| formula | symmetry | method | remark | result |
|---|---|---|---|---|
| Pt₇Mn₃ | C2/m, monoclinic | r²SCAN | - | magnetic moment 0.00 μB per formula unit |
| BiLuO₄ | P2/m, monoclinic | r2SCAN+rVV10 | - | total magnetic moment 0.00 μB/formula unit |
| InPt | P2₁3, cubic | r²SCAN | - | total moment μ_tot 0.00 μB per formula unit |
| Rh₄BaP₄ | P4/mmm, tetragonal | r2SCAN+rVV10 | - | magnetic moment 0.00 μB/formula unit |
| VW₃Se₃Te₅ | P3m1, trigonal | BEEF-vdW | another spin order may be lower | net moment 0.88 μB/formula unit |
| Al₈Mo₃ | C2/m, monoclinic | r²SCAN | - | total spin moment per formula unit 0.00 μB |
| NaAlSe2 | I4/mcm | HSE06 | - | magnetic moment per formula unit 0.00 μB |
| rubidium indium molybdate | P3̄m1, trigonal | HSE06 | - | magnetic moment 0.00 μB/formula unit |
| KAgS | Pnma | r²SCAN | - | total spin moment 0.00 μB/formula unit |
| dipotassium hexafluororhenate | P3̄m1, trigonal | r²SCAN | - | magnetic moment per formula unit 0.00 μB |
| Ti₅C₂S | Pmmn, orthorhombic | r²SCAN | the magnetic order is undecided | total moment μ_tot 0.22 μB per formula unit |
| Cu₁₀Zr₇ | Cmce, orthorhombic | r²SCAN | - | magnetic moment 1.16 μB per formula unit |
| Ga₃Zr₆Si | Amm2, orthorhombic | r²SCAN | - | total moment μ_tot 0.00 μB per formula unit |
| TiMnCs₂Se₄ | Fddd, orthorhombic | r2SCAN+rVV10 | - | total spin moment per formula unit 0.00 μB |
| OsBiO₄ | C2/c, monoclinic | HSE06 | - | magnetic moment 0.00 μB/formula unit |
| NaBaPb6 | P4/mmm | r2SCAN+rVV10 | - | magnetic moment per formula unit 0.00 μB |
| ZnPdAs | F4̄3m, cubic | r²SCAN | - | total moment μ_tot 0.00 μB per formula unit |
| Pt₂Mn₃ | P4/mmm, tetragonal | r²SCAN | not the ground state | magnetic moment 12.89 μB per formula unit |
| Y2HfN3 | Immm | r²SCAN | - | total spin moment 0.00 μB per formula unit |
| Ga₃CoSc | Pm3̄m, cubic | r²SCAN | - | total moment μ_tot 0.3 μB per formula unit |
| Ti₂H₃ | P4̄m2, tetragonal | PBEsol | - | net magnetic moment 0.00 μB per formula unit |
| Cr₈Zn₃FeO₁₆ | Pmm2, orthorhombic | r²SCAN | another spin order may be lower | net magnetic moment 4.00 μB/formula unit |
| TiLi₂S₃ | R3̄, rhombohedral | r²SCAN | - | magnetic moment 0.00 μB/formula unit |
| Hg₃Mg₅ | P6₃/mcm, hexagonal | r²SCAN | - | total magnetic moment 0.00 μB/formula unit |
| Ga₂PdSe₄ | C2/m, monoclinic | r2SCAN+rVV10 | - | total spin moment 0.00 μB/formula unit |
| Ga₄B₃O₉F₃ | P2, monoclinic | r²SCAN | - | total spin moment per formula unit 0.00 μB |
| Al₆Mn₆NbSi₈ | C2, monoclinic | r²SCAN | - | total spin moment per formula unit 0.00 μB |
| YReO4 | Cmcm | r²SCAN | the magnetic order is undecided | total spin moment per formula unit 0.00 μB |
| Sn₂Hf₄NaB₆ | P3̄m1, trigonal | r²SCAN | - | total spin moment 0.00 μB per formula unit |
| Fe₃Zr₂Ge | P6₃/mmc, hexagonal | PW91 | - | total spin moment 4.00 μB per formula unit |
| AlHf₃N | Cmcm, orthorhombic | r2SCAN+rVV10 | - | net moment per formula unit 0.00 μB |
| VMnCs₂Br₆ | Fm3̄m, cubic | r2SCAN+U+rVV10 | - | total magnetic moment 8.0 μB per formula unit |